With DFT-r2SCAN, we obtain for HfPd$_2$Cu (space group I4/mmm) a unit cell volume of 122.0 Å³ and a number of formula units Z of 2. With r²SCAN+U, we obtain for CuTiO$_2$ (space group Cmcm) a unit cell volume (Z = 16) of 755.8 Å³. Calculations on InWN$_3$ (space group Pna2$_1$) with DFT-r2SCAN yield a unit cell volume of 519.6 Å³ and a number of formula units Z of 8. Calculations on Mg$_4$SiGe (space group R$\bar{3}$m) with PET-OMat-S (machine-learned potential) yield a unit cell volume (hexagonal axes) of 390.6 Å³ and a number of formula units Z of 3. Calculations on FeNiP (space group P$\bar{6}$2m) with DFT-PBEsol yield a unit cell volume of 94.86 Å³ and a number of formula units Z of 3. Calculations on Zr$_6$RuSi$_2$ (space group P$\bar{6}$2m) with SevenNet-l3i5 (machine-learned potential) yield a unit cell volume of 180.3 Å³, a number of formula units Z of 1 and a volume per atom of 20.03 Å³. Calculations on MgAl$_4$As$_4$Te (space group Pmn2$_1$) with r²SCAN+rVV10 yield a unit cell volume (20 atoms) of 488.8 Å³ and a volume per atom of 24.44 Å³. With SevenNet-0 (machine-learned potential), we obtain for TaTi$_2$Nb$_{12}$ (space group I4/m) a unit cell volume (Z = 2) of 543.4 Å³. With DFT-r2SCAN, we obtain for BaSc$_2$F$_8$ (space group C2/m) a unit cell volume of 270.6 Å³, a number of atoms in the cell of 22 and a volume per atom of 12.30 Å³. Calculations on B$_5$N$_2$P$_2$As (space group R3m) with DFT-r2SCAN yield a unit cell volume (hexagonal axes) of 294.3 Å³ and a number of formula units Z of 3. Calculations on double perovskite strontium aluminum niobate with DFT-PBEsol yield a unit cell volume (40 atoms) of 468.9 Å³. Calculations on Cs2AgF5 (space group P4/mmm) with PET-MAD-S 1.6 (machine-learned potential) yield a unit cell volume of 177.1 Å³ and a number of formula units Z of 1. Calculations on In2PAs (space group R3m) with PET-OMat-S (machine-learned potential) yield a unit cell volume (hexagonal axes) of 672.4 Å³ and a number of formula units Z of 6. With SevenNet-l3i5 (machine-learned potential), we obtain for Cu2CoSiSe4 (space group I-42m) a unit cell volume (16 atoms) of 339.0 Å³ and a volume per atom of 21.19 Å³. With WC, we obtain for CsAuHgS$_2$ (space group Cmme) a unit cell volume of 526.8 Å³, a number of atoms in the cell of 20 and a volume per atom of 26.34 Å³. With DFT-r2SCAN, we obtain for La$_3$Pd$_{20}$Si$_6$ (space group Fm$\bar{3}$m) a unit cell volume of 1888 Å³ and a number of formula units Z of 4. Calculations on Rb$_4$CO$_2$(C$_2$O$_4$)$_2$ (space group P2/m) with DFT-r2SCAN yield a unit cell volume of 319.0 Å³, a number of atoms in the cell of 19 and a volume per atom of 16.79 Å³. With DFT-r2SCAN, we obtain for Nd3Al5O12 (space group Ia-3d) a unit cell volume (160 atoms) of 1843 Å³. Calculations on WIr$_2$Co (space group Ama2) with DFT-r2SCAN yield a unit cell volume (Z = 4) of 218.9 Å³. Calculations on D019 WIr3 (space group P63/mmc) with r²SCAN+rVV10 yield a unit cell volume (Z = 2) of 114.6 Å³. With DFT-r2SCAN, we obtain for Pd$_7$TlGe$_2$ (space group I4/mmm) a unit cell volume (Z = 2) of 328.4 Å³. Calculations on Ba$_2$MgRh (space group R3m) with DFT-PBEsol yield a unit cell volume (hexagonal axes) of 452.2 Å³ and a number of formula units Z of 3. Calculations on BaMg$_4$Pb$_2$Si (space group P4/mmm) with DFT (LDA) yield a unit cell volume (8 atoms) of 207.7 Å³ and a volume per atom of 25.96 Å³. With DFT-r2SCAN, we obtain for Hf$_5$TiSn$_2$Ge (space group Amm2) a unit cell volume of 369.1 Å³, a number of atoms in the cell of 18 and a volume per atom of 20.51 Å³.